C$_{18}$H$_{10}$FeN$_6$Ni (space group Pnnm) was studied in r²SCAN+rVV10, where its EFG V$_{zz}$ (Fe) equals -2.32 ×10²¹ V/m², its asymmetry parameter η of the Fe EFG tensor equals 0.88, its EFG V$_{zz}$ (Ni) equals -6.63 ×10²¹ V/m², its asymmetry parameter η of the Ni EFG tensor equals 0.05, its magnitude of the Ni quadrupole coupling constant equals 26.0 MHz and its position of the highest-frequency peak in the nickel NQR spectrum equals 13.0 MHz.

Within r²SCAN+rVV10, ordered KTe$_{0.5}$S$_{1.5}$ (space group P2$_1$/c) is found to have an EFG V$_{zz}$ (Te) of -36.8 ×10²¹ V/m² and an asymmetry parameter η of the Te EFG tensor of 0.05.

NaMn$_2$Cr$_3$S$_8$ (space group R3m) was studied in DFT-r2SCAN, where its EFG V$_{zz}$ (Na) equals -0.006 ×10²¹ V/m², its asymmetry parameter η of the Na EFG tensor equals 0.00, its magnitude of the Na quadrupole coupling constant equals 0.015 MHz, its position of the highest-frequency peak in the sodium NQR spectrum equals 0.007 MHz, its EFG V$_{zz}$ (Cr) equals -1.48 ×10²¹ V/m² and its asymmetry parameter η of the Cr EFG tensor equals 0.41.

Within DFT-r2SCAN, GaZr$_4$N$_3$ (space group P6$_3$/mmc) is found to have an EFG V$_{zz}$ (Ga) of -16.0 ×10²¹ V/m², an asymmetry parameter η of the Ga EFG tensor of 0.00, a magnitude of the Ga quadrupole coupling constant of 66.3 MHz and a position of the highest-frequency peak in the gallium NQR spectrum of 33.2 MHz.